Calculated properties

Crystal & Symmetry & Method & Result \\
\hline
Sr2ZrTaO6 & P4/mmm & PET-OMat-S (machine-learned potential) & volume of the unit cell (10 atoms) 139.9 Å³ \\
tetragonal CdCaGe2As4 & I-4, No. 82 & r²SCAN+rVV10 & volume of the conventional unit cell (Z = 2) 414.6 Å³ \\
tetragonal BaCdSe2 (barium cadmium selenide) & I4/mcm, No. 140 & r²SCANh & cell volume V 447.8 Å³; number of atoms in the cell 16 \\
NiIn2Te4 & C2 & DFT (r2SCAN) & unit cell volume (14 atoms) 448.5 Å³; volume per atom 32.04 Å³ \\
orthorhombic Nb-W-Sn compound Nb2W3Sn & Cmmm, No. 65 & DFT (PBEsol) & volume of the unit cell 202.8 Å³; number of atoms in the cell 12 \\
triclinic Y3BiO6 (yttrium bismuth oxide) & P-1, No. 2 & r²SCAN+rVV10 & unit cell volume (Z = 8) 1220 Å³; volume per atom 15.25 Å³ \\
KN3 & C2/m & DFT (PBEsol) & unit cell volume 161.3 Å³; number of atoms in the cell 8 \\
BaPtGa & P213 & DFT (r2SCAN) & unit cell volume (12 atoms) 324.7 Å³; volume per atom 27.06 Å³ \\